First-principles data

tetragonal SnPt8 in I4/mmm (-0.8% equibiaxial strain in (110)) was studied in DFT (r2SCAN), where its strain along the (110) plane normal equals 1.142 %.

tetragonal AgZr2Hf in P4/mmm (+1% equibiaxial strain in (110)) was studied in DFT (r2SCAN), where its strain along the (110) plane normal equals -1.212 %.